First-principles data

When tetragonal Li$_{2}$MgSiO$_{4}$ (space group I$\bar{4}$, #82) (temperature: 300, bands: hse06, doping: 20) is calculated with r²SCAN's bands fitted to HSE06's (without spin-orbit coupling), the input band gap at the HSE06 level (below zero for overlapping bands) is 6.81 eV.